DFT results

According to r²SCAN+U, monoclinic O9Sr3V2Zr in C2 has a shear modulus of 98.2 GPa, a Young's modulus of 246 GPa, a Poisson ratio of 0.25, a density of 5.37 g/cm³, a hydrostatic bulk modulus of 164 GPa and a universal anisotropy index of 0.03.